Simulation summary

| crystal | space group | theory | remark | energy of formation from the elements within the RPA [eV atom⁻¹] |
|---|---|---|---|---|
| intermetallic RhSn2 | I4/mcm | the RPA on formation and cohesion (on r²SCAN's orbitals) | from white Sn | -0.49 |
| Co2AlGe2 (cobalt aluminum germanide) | P-3m1 | the RPA on formation and cohesion (on r²SCAN's orbitals) | from ferromagnetic hcp Co | -0.23 |